At the Stillinger-Weber (force field) level, rhombohedral Zn3Hg2S2Se3 (R3m) shows a unit cell volume (hexagonal axes) of 710.1 Å³, a number of formula units Z of 3 and a volume per atom of 23.67 Å³.
According to PET-OMAD-S (machine-learned potential), MgY3O (Pm-3m) has a unit cell volume of 108.7 Å³ and a number of atoms in the cell of 5.
At the PBE level, TmFe2Ge2 (I4/mmm) shows a unit cell volume (Z = 2) of 162.4 Å³.
At the PET-OMat-S (machine-learned potential) level, tetragonal SnFe7 (I4/mmm) shows a unit cell volume of 202.2 Å³, a number of atoms in the cell of 16 and a volume per atom of 12.64 Å³.
At the r²SCAN level, triclinic Zn2MgSSeTe (P1) shows a unit cell volume (12 atoms) of 295.6 Å³ and a volume per atom of 24.63 Å³.
At the PBE level, orthorhombic Ga2SrSe4 (Cccm) shows a cell volume of 780.9 Å³, a number of atoms in the cell of 28 and a volume per atom of 27.89 Å³.
According to r²SCAN, monoclinic CaBaB4O8 (P2) has a volume of the unit cell of 175.0 Å³, a number of atoms in the cell of 14 and a volume per atom of 12.50 Å³.
At the r2SCAN+rVV10 level, monoclinic RhY3C4 (C2/m) shows a unit-cell volume of 241.0 Å³ and a number of atoms in the cell of 16.
At the HISS level, orthorhombic Pb5In7 (Pmm2) shows a unit-cell volume of 341.0 Å³, a number of formula units Z of 1 and a volume per atom of 28.42 Å³.
At the r²SCAN level, hexagonal RhLa (P63/mmc) shows a cell volume (4 atoms) of 117.7 Å³.
At the r2SCAN+rVV10 level, orthorhombic BaH2SO (Pnma) shows a volume of the conventional unit cell of 328.6 Å³ and a number of atoms in the cell of 20.
At the r2SCAN+D4 level, monoclinic NbI3Br2 (C2/m) shows a unit-cell volume of 886.8 Å³ and a number of atoms in the cell of 24.
According to r²SCAN, cubic ThY3P4 (Pm-3m) has a cell volume (8 atoms) of 189.1 Å³.
According to PBE, monoclinic Al2GaN3 (Cm) has a unit cell volume of 264.3 Å³, a number of atoms in the cell of 24 and a volume per atom of 11.01 Å³.
At the HSE06 level, orthorhombic Ni2Co3AgTa2 (Cmmm) shows a cell volume V (16 atoms) of 201.0 Å³ and a volume per atom of 12.56 Å³.
According to r2SCAN+U, Cu2In2O5 (Pna21) has a unit-cell volume (Z = 4) of 428.8 Å³.